Li4NiOsO6 (space group C2)
functional: r2SCAN+U
net magnetization: 0.0 μB/atom

Nb5Sb2Te2 (space group C2/m, monoclinic)
functional: r2SCAN+rVV10
net magnetization: 0.0 μB/atom

Nb2Co3Ir (space group P6_3/mmc, hexagonal)
functional: r²SCAN
net magnetization: 0.0 μB/atom

hafnium oxysulfide (space group P2_13, cubic)
functional: r²SCAN
net magnetization: 0.0 μB/atom

magnesium zirconate (space group R-3, rhombohedral)
functional: HSE06
net magnetization: 0.0 μB/atom

SrNdGaO4 (space group I4mm, tetragonal)
functional: BEEF-vdW
remark: 4f moments left out
net magnetization: 0.0 μB/atom

Bi2O3 (space group R-3)
functional: r²SCAN
net magnetization: 0.0 μB/atom

BaCuTiH6 (space group F-43m, cubic), in the unit cell of SrCuTiH6
functional: PBEsol
net magnetization: 0.1 μB/atom

Al5BiP4 (space group Cm, monoclinic)
functional: r2SCAN+rVV10
net magnetization: 0.0 μB/atom

HfV3S3Se5 (space group Pm), on the lattice of HfPt3S3Se5
functional: r2SCAN+D3(BJ)
net magnetization: 0.3 μB/atom

CrNi2 (space group I4/mmm, tetragonal)
functional: r²SCAN
net magnetization: 0.2 μB/atom

TlCuPuSe2S (space group P2_1/m, monoclinic)
functional: r2SCAN+rVV10
net magnetization: 0.0 μB/atom

C3Bi2Se2 (space group C2/m, monoclinic)
functional: r²SCAN
net magnetization: 0.0 μB/atom

PtRuO4 (space group I4_1md, tetragonal)
functional: r²SCAN
net magnetization: 0.0 μB/atom

Ni3Zn (space group Pm-3m, cubic)
functional: r²SCAN
net magnetization: 0.4 μB/atom

Mg14MnVO16 (space group Pmmm, orthorhombic)
functional: r2SCAN+U
net magnetization: 0.0 μB/atom

K3Ca2WO6 (space group C2/m, monoclinic)
functional: r2SCAN+U
net magnetization: 0.0 μB/atom

Rb2PbUSe4 (space group P2/m, monoclinic)
functional: r2SCAN+rVV10
net magnetization: 0.0 μB/atom

La6MnZnN2 (space group I4/mmm, tetragonal), -1.2% biaxial strain parallel to (110)
functional: vdW-DF2
net magnetization: 0.3 μB/atom

Ru2Cu2Co (space group Immm), on the lattice of Ru2Rh2Co
functional: r²SCAN
net magnetization: 1.0 μB/atom

ZnAlN (space group P6_3mc, hexagonal)
functional: r²SCAN
net magnetization: 0.0 μB/atom

ordered MoSe1.75S0.25 (space group Cm, monoclinic), in the unit cell of Zr4Se7S
functional: r²SCAN
net magnetization: 0.2 μB/atom

LaZnON (space group R3m, rhombohedral)
functional: HSE06
net magnetization: 0.0 μB/atom

Cu6ThO8 (space group Fm-3m, cubic)
functional: r²SCAN
net magnetization: 0.0 μB/atom

Nb2V4C3S3 (space group C2/c, monoclinic)
functional: r²SCAN
net magnetization: 0.0 μB/atom

Zn3Sc2N4 (space group P3m1)
functional: r²SCAN
net magnetization: 0.0 μB/atom

YAl3O6 (space group C2/c, monoclinic)
functional: r²SCAN
net magnetization: 0.0 μB/atom

Tl(OH)F2 (space group C2, monoclinic)
functional: r2SCAN+rVV10
net magnetization: 0.0 μB/atom

hexagonal gadox (space group P-3m1, trigonal), (10-11) facet, film 5.9 angstroms in thickness
functional: HSE06
net magnetization: 2.8 μB/atom

VCo4Ga3 (space group Cmcm, orthorhombic), at a pressure of 5 GPa
functional: optPBE-vdW
net magnetization: 0.3 μB/atom

Ag3PbCl8 (space group Cm, monoclinic)
functional: r2SCAN+rVV10
net magnetization: 0.2 μB/atom

stannite CuZn2GaSe4 (space group I-42m, tetragonal)
functional: r²SCAN
net magnetization: 0.0 μB/atom